[HSE06] MgZn₇Se₈ [F4̄3m], Zr-on-Mg substitution (ZrMg) (remark: further charges may be stable): zero phonon line (hole capture at charge +1) = 1.39 eV, relaxation energy (hole capture at charge +1) = 0.31 eV, mean phonon energy (hole capture at charge +1) = 26 meV, lower bound on the Huang Rhys factor (hole capture at charge +1) = 11.7, classical barrier to nonradiative capture (hole capture at charge +1) = 0.96 eV, emission peak if radiative (hole capture at charge +1) = 1.09 eV
[r2SCAN+rVV10] CdSn₃O₄ [P2₁/m], neutral antisite Sn on the Cd sublattice (SnCd), 32-atom cell: mean outward shift of the defect site's first shell of neighbours = -0.112 Å, largest shift of a host atom = 0.250 Å
[r2SCAN+rVV10] K₂InSb [Pbcm]: nearest neighbours (In–In) = 2.96 Å, nearest neighbours (In–Sb) = 2.97 Å, nearest neighbours (K–Sb) = 3.55 Å
[r2SCAN+rVV10] NiCoMnS₃ [P2₁/m]: nearest neighbours (Co–S) = 2.18 Å, nearest neighbours (Ni–S) = 2.22 Å, nearest neighbours (Mn–S) = 2.31 Å
[r2SCAN shifted to the HSE06 gap] PoF₄ [I4₁/amd]: refractive index at 589 nm (across c) = 1.83, refractive index at 589 nm (along c) = 1.79
[r2SCAN] Gd₂O₂(SO₄) [C2/c]: nearest neighbours (S–O) = 1.47 Å, nearest neighbours (Gd–O) = 2.27 Å
[r2SCAN] double perovskite Sr₂YSbO₆: electrons per atom (filled shells, Y 4d) = 1.3, band centre from the valence band top (filled shells, Y 4d) = -2.13 eV, electrons per atom (filled shells, Sb 5s) = 0.7, band centre from the valence band top (filled shells, Sb 5s) = -7.00 eV, electrons per atom (filled shells, Sb 5p) = 1.1, band centre from the valence band top (filled shells, Sb 5p) = -3.82 eV
[r2SCAN] Ti₄P₃/gallium nitride (101̄0) Schottky junction: interface energy = 0.99 J/m²
[r2SCAN+rVV10] HgZnSe₂ [R3m]: nearest neighbours (Zn–Se) = 2.43 Å, nearest neighbours (Hg–Se) = 2.62 Å
[r2SCAN] Sr₂PoS [P4/mmm]: mean electronic relative permittivity = 5.179, long-wavelength refractive index (mean over directions) = 2.276, birefringence (extraordinary less ordinary index) = -0.037
[LDA+SOC] TaV [P4/nmm], 2 + 2 superlattice: density of states within about 0.4 eV of the Fermi level = 1.451 states/eV per atom
[r2SCAN] ScCrAl5 [P4/mmm]: mean Bader basin volume (Sc) = 11.5 Å³, mean Bader basin volume (Cr) = 20.1 Å³, mean Bader basin volume (Al) = 18.0 Å³
[r2SCAN] Nb₂Pd₃ [Immm]: lowest optical phonon at the zone centre (negative if imaginary) = 87.71 cm⁻¹
[r2SCAN] TaMoCo₄ [F4̄3m]: permittivity at 633 nm (ε1) = -0.14, permittivity at 633 nm (ε2) = 29
[r2SCAN] Pt₂Cu₅Zn [Pbam]: states at the Fermi level = 0.21 per eV per atom
[r2SCAN+SOC] NaC₃H₂O₃N₃·H₂O [P1̄], n-type carriers (remark: The electrons are so heavy that they may hop rather than move in bands, which the calculation assumes): Seebeck coefficient at 600 K (doping 1e+18 per cm³) = -741 μV/K, Seebeck coefficient at 600 K (doping 1e+19 per cm³) = -542 μV/K, Seebeck coefficient at 600 K (doping 1e+20 per cm³) = -344 μV/K, Seebeck coefficient at 600 K (doping 1e+21 per cm³) = -144 μV/K
[r2SCAN] W₃C₂ [Amm2]: energy of formation = -0.1 eV per atom
[r2SCAN+U shifted to the HSE06 gap] Cs2UTeI5 [I4mm]: theoretical onset above band gap = 0.07 eV, onset of direct absorption at 10 per μm = 1.74 eV, direct absorption at 589 nm = 0.90 per μm, efficiency of an ideal solar cell 0.5 μm thick by direct absorption = 29.8 %
[r2SCAN with HSE06 band edges] Mg₃ZnO₄ [Cmmm], Mg vacancy defect (VMg), site 2a at 0 0 0: zero phonon line (electron capture at charge -1) = 3.60 eV, relaxation energy (electron capture at charge -1) = 0.88 eV, mean phonon energy (electron capture at charge -1) = 72 meV, lower bound on the Huang Rhys factor (electron capture at charge -1) = 12.2, classical barrier to nonradiative capture (electron capture at charge -1) = 2.10 eV, emission peak if radiative (electron capture at charge -1) = 2.72 eV
[r2SCAN+rVV10] As₄Se₃ [Pnma]: volume = 28 Å³ per atom
[HSE06] NbGe [P63/mmc] (remark: doubtful: it includes the strain energy of another functional's geometry): energy of formation = -0.1 eV per atom
[PBEsol] Au₈CuGe₂ [C2/m], neutral antisite Cu on the Ge sublattice (CuGe), 33-atom cell, from the pure elements (remark: doubtful): defect formation energy = -0.1 eV
[r2SCAN] LaYCu₂O₂Te₂ [P4mm]: distance to the next valence band = 0.00 eV
[r2SCAN] Sc₄Ru₃Pt [R3̄m], 99Ru Mössbauer spectrum: mean isomer shift against Ru metal = -0.16 mm/s